First-principles data

LiUI6 (space group C2) | r2SCAN+rVV10 | magnitude of the U spin magnetic moment with spin-orbit coupling 1.30 Bohr magnetons
Ba4Pd3 (space group R-3m) | r2SCAN | intraband plasma frequency 2.50 eV | rms electron group velocity at EF 4.48 ×10⁵ m/s | interconnect figure of merit ρλ 36.0 ×10⁻¹⁶ Ω m² | lowest free-carrier plasma energy 2.30 eV | largest principal plasma frequency 2.60 eV | ρλ product along the best axis 34.1 ×10⁻¹⁶ Ω m²
Pd2AgZn (space group P4/mmm) | r2SCAN | second-order elastic constant C11 196 GPa | second-order elastic constant C12 105 GPa | second-order elastic constant C13 135 GPa | second-order elastic constant C33 166 GPa | second-order elastic constant C44 78.3 GPa | second-order elastic constant C66 60.2 GPa
Hf2ZrRu3 (space group P-3m1), 99Ru Mössbauer spectrum | r2SCAN | mean IS (vs. metallic Ru) -0.08 mm/s
CaSbF5 (space group P21/c) | r2SCAN | electron occupation of the 5s subshell per antimony atom 1.7 | occupied Sb 5s band centre relative to the VBM -5.06 eV | electron occupation of the 5p subshell per antimony atom 1.1 | occupied Sb 5p band centre relative to the VBM -3.98 eV | electron occupation of the 2p subshell per fluorine atom 5.7 | occupied F 2p band centre relative to the VBM -3.42 eV
Cmcm CaTi2O4(001)/R-3m KNdTe2(10-14) interface | r2SCAN+rVV10 | minimum interfacial distance 2.30 Å | interface dipole -0.43 eV
SrLa3Pd8 (space group P3m1) | r2SCAN | C_abs/V of a small sphere in water (400–700 nm) 14 μm²/μm³ | C_abs/V of a small sphere in water (700–1350 nm) 4.9 μm²/μm³
Sc2FeGa8 (space group P4/mmm) | r2SCAN | highest spin moment in any atom-centred sphere 1.87 Bohr magnetons
LaMg3Rh4 (space group P4/mmm) | r2SCAN (remark: metallic, and in good metals electrons carry most of the heat) | Pugh's ratio B/G 2.49 | longitudinal acoustic velocity 4.71 km s⁻¹ | transverse speed of sound 2.41 km s⁻¹ | Debye-averaged speed of sound 2.70 km s⁻¹ | Debye temperature θD 314 K | κph,min 0.81 W/(m·K)
BaYTi2O6 (space group P4/mmm) | rSCAN (remark: doubtful: it includes the strain energy of another functional's geometry) | enthalpy of formation -3.46 eV atom⁻¹
YPSe3S (space group P-1), 300 K | r2SCAN+rVV10 | median mean free path of heat-carrying phonons 28 nm | median speed of heat-carrying phonons 1.7 km s⁻¹ | median phonon scattering time for heat-carrying modes 15 ps
FrCoTiOF5 (space group Imma) | r2SCAN+U | net magnetic moment μ 0.00 μB/atom
Tl3Re2NBr10 (space group I4/mmm) | r2SCAN+rVV10 shifted to the HSE06 gap | calculated absorption edge offset above Eg 0.22 eV | photon energy hν at the 10 per micron onset of direct absorption 2.51 eV | absorption coefficient at 589 nm from direct transitions 5.3 per μm | ideal solar cell efficiency for a 0.5 μm thick absorber with direct absorption only 19.0 %
Al2O3 with a crystalline Ta3W overlayer | r2SCAN (remark: a learned potential made the glass; this method failed its lab check) | effective work function (EWF) 4.244 eV
fergusonite-type europium orthotantalate | r2SCAN | shear modulus 70.9 GPa | E 184 GPa | lateral contraction ratio ν 0.29 | ρ_calc 8.64 g/cm^3 | bulk modulus B 147 GPa | universal anisotropy 0.27
Mg2SnSiP4 (space group I-4), hydrogen in an interstitial position | r2SCAN with HSE06 band edges | (-/+) thermodynamic transition level above the valence band edge 1.59 eV | (-/+) thermodynamic transition level below the conduction band edge 0.75 eV
La5Co2Ge (space group I4/mcm) | r2SCAN | net magnetic moment μ 0.00 μB/atom
B2 cesium chloride, structure relaxed with r2SCAN+rVV10 | G₀W₀@r2SCAN | calculated min. direct gap 8.46 eV; vs observed: band gap = 8.1 eV
SrSnOTe (space group Pnma) | r2SCAN+rVV10 | max. phonon frequency 574 cm-1 | average phonon frequency 171 cm-1 | Debye temperature θD from the average phonon frequency 327 K | width of the largest phonon bandgap 162 cm-1 | phonon zero-point energy EZP 31.7 meV/atom | heat capacity per unit mass at constant volume and 298 K 0.263 J/g·K
strontium hexafluorozirconate (space group Cmme), temperature: 300 | Boltzmann equation in the hybrid HSE06 | HSE06-BTE ⟨κl⟩ at 300 K 2.09 W/(m·K) | lattice contribution to the thermal conductivity at 300 K, minimized over direction (Boltzmann equation, HSE06 hybrid functional) 1.68 W/(m·K) | lattice thermal conductivity anisotropy ratio κ_max/κ_min at 300 K (BTE, HSE06) 1.55 | phonon ⟨Γ/ω⟩ at 300 K (HSE06, BTE) 5.49 % | off-diagonal fraction κOD/κL at 300 K from phonon Boltzmann transport at the HSE06 level 28.83 %
ordered Hf0.25Zr0.75O2 (space group I-42m) | r2SCAN | electronic part of the relative permittivity at the r²SCAN level 4.99
lithium hydrogen selenite (space group P212121) | r2SCAN | enthalpy of formation -1.31 eV atom⁻¹; vs observed: LiHSeO3 (phase not stated): formation enthalpy = -817.85 kJ/mol (single crystal, 298.15 K, solution calorimetry)
K2PdTe2 (space group Cmc21) | r2SCAN | calculated smallest direct gap 1.394 eV
C10H14B2Cl4N2O4Pd (space group P-1) | r2SCAN+rVV10 | electron effective mass in a direction tilted 7 degrees from the c axis 0.87 m_0 | electron mass in a direction 8° away from the perpendicular to the b–c plane 1.7 m_0 | effective electron mass at 14° to the b* axis 6.6 m_0
zinc-blende CdSe (space group F-43m) | r2SCAN+rVV10 | ρ_calc 5.60 g/cm^3 | E_hull (compound itself excluded from the hull) -376 meV/atom | atomization energy per atom 2.74 eV atom⁻¹; vs observed: density = 5.74 g/cm³ (zincblende, 300 K); CdSe (P63mc): cohesive energy = 484 kJ/mol, or 2.51 eV per atom (heats of formation)
MnPd4In (space group C2/m) | r2SCAN | Vzz at the Mn nucleus -1.81 ×10²¹ V/m² | EFG asymmetry parameter η at the Mn site 0.99 | abs(CQ) for Mn 14.5 MHz | highest ν_NQR(Mn) 3.83 MHz | Vzz at the In nucleus 2.12 ×10²¹ V/m² | EFG asymmetry parameter η at the In site 0.83
TaNbCo4B4 (space group Cmmm) | HSE06 | enthalpy of formation -0.36 eV atom⁻¹
Ce4O4I3Br (space group P4mm) | r2SCAN+rVV10 | electron occupation of the 5p subshell per iodine atom 5.3 | occupied I 5p band centre relative to the VBM -3.76 eV | electron occupation of the 4p subshell per bromine atom 5.4 | occupied Br 4p band centre relative to the VBM -4.39 eV
MgCdS2 (space group Pmn21) | r2SCAN shifted to the HSE06 gap | photon energy hν at the 1 per micron onset of direct absorption 2.95 eV | calculated absorption edge offset above Eg 0.19 eV | photon energy hν at the 10 per micron onset of direct absorption 3.91 eV | absorption coefficient at 589 nm from direct transitions 0.00 per μm | ideal solar cell efficiency for a 0.5 μm thick absorber with direct absorption only 5.0 %
BaYGe (space group I4/mmm) | r2SCAN | incompressibility 34 GPa
ordered W0.0625Mo0.9375 (space group Cmmm) | r2SCAN | calculated band-gap energy (incl. SOC) 0.00 eV
AgInCl4 (space group P-42c) | r2SCAN+rVV10 | energy above hull (E_hull) 97 meV/atom | atomization energy per atom 2.95 eV atom⁻¹ | ρ_calc 3.54 g/cm^3